DFT results

compound	symmetry	method	S_1 exciton binding energy normalized to the lowest direct G₀W₀ bandgap [%]
F1 Ga1 O1	P4_12_12	derived from G0W0 with the Bethe-Salpeter equation (from r²SCAN) and from G0W0@r²SCAN	8.3